Calculated properties

Bi3MgO6 in R-3 by r2SCAN → conventional cell volume (hexagonal axes, 60 atoms) 910.2 Å³